{"formula": "Tl₂Ag₂ThSe₄", "sg": "C2/m, no. 12", "xc": "r2SCAN meta-GGA", "net magnetic moment [μB/atom]": 0.0}
{"formula": "Cu2Mg3O5", "sg": "C2/m", "xc": "r2SCAN+U", "net magnetic moment [μB/atom]": 0.0}
{"formula": "NiPd3Ga", "sg": "C2/m", "xc": "r2SCAN meta-GGA", "net magnetic moment [μB/atom]": 0.2}
{"formula": "strontium gallogermanate (Sr₃Ga₂Ge₄O₁₄)", "sg": "C2, no. 5", "xc": "HSE06 hybrid DFT", "net magnetic moment [μB/atom]": 0.0}